First-principles data

- Bi₃SbS₆ in Cmc2₁: GGA-PBEsol (remark: doubtful) electron effective mass m* 0.64 m₀
- PoSe2 in R-3m: r2SCAN+rVV10 electron effective mass m* 0.11 m₀